Computed values

WMoRhAg (Pmmm) was studied in MACE-MPA-0 (machine-learned potential), where its lowest optical phonon at the zone centre (negative if imaginary) equals 38.44 cm⁻¹.
VReS3Te (P3m1) was studied in r2SCAN+D3(BJ) (remark: doubtful: a missing or small moment may come from starting with too little spin, or none), where its lowest optical phonon at the zone centre (negative if imaginary) equals 37.08 cm⁻¹.